First-principles data

Cu2NiTaO6 [P1] / r²SCAN+U / hole effective mass m$_h$* at 6° from the b* axis: 0.83 m0 / m*$_h$ (10° off [10$\bar{1}$]): 22 m0 / m*$_h$ (7° off [101]): 41 m0
LiSi$_2$B [P4$_2$/nmc, No. 137] / r²SCAN / energy above hull (E$_{hull}$): 5 meV/atom / E$_{coh}$: 4.43 eV/atom / density: 2.39 g/cm^3